First-principles data

In [I4/mmm]; DFT-PBEsol; conventional cell volume (2 atoms): 51.07 Å³
Mg2HgBeTe4 [P3m1]; SevenNet-0 (machine-learned potential); unit cell volume (8 atoms): 254.7 Å³
Sr8PdGe2 [C2/m]; DFT-r2SCAN; volume of the conventional unit cell: 809.4 Å³; number of formula units Z: 2; volume per atom: 36.79 Å³
Ni2Pd13 [P-1]; DFT-r2SCAN; unit-cell volume (15 atoms): 217.9 Å³
Sr3Zn4Si2 [C2/m]; DFT (LDA); unit cell volume (Z = 2): 404.1 Å³; volume per atom: 22.45 Å³
BaAgAuF12 [Pmm2]; rev-vdW-DF2; cell volume V: 252.4 Å³; number of atoms in the cell: 15; volume per atom: 16.83 Å³
CoGaSe3 [P3m1]; r2SCAN+rVV10; unit cell volume (Z = 2): 203.0 Å³; volume per atom: 20.30 Å³
ZnNi3O4 [Pm-3n]; DFT-r2SCAN; cell volume (Z = 2): 148.6 Å³
V5Cr4Zn [P4/mmm]; DFT-r2SCAN; cell volume (Z = 1): 129.5 Å³; volume per atom: 12.95 Å³
LuAs2O4Cl [P4/mmm]; DFT-PBEsol; volume of the unit cell: 107.0 Å³; number of formula units Z: 1
Ca32ZrTi7N32 [P1]; r2SCANh; unit-cell volume (72 atoms): 1137 Å³; volume per atom: 15.79 Å³
MgHgZn2Te4 [Ama2]; DFT-PBEsol; unit-cell volume: 987.5 Å³; number of formula units Z: 4; volume per atom: 30.86 Å³
Mo2RhNi [Pmmm]; MACE-MPA-0 (machine-learned potential); cell volume V: 56.00 Å³; number of atoms in the cell: 4; volume per atom: 14.00 Å³
rock-salt CaO; HSE06+D3; conventional cell volume: 106.3 Å³; number of atoms in the cell: 8
WMo3Te5Se3 [Pm]; r2SCAN+rVV10; unit cell volume: 289.3 Å³; number of atoms in the cell: 12; volume per atom: 24.11 Å³
SrPbSn2O6 [P4/mmm]; MACE-MPA-0 (machine-learned potential); unit cell volume (10 atoms): 138.9 Å³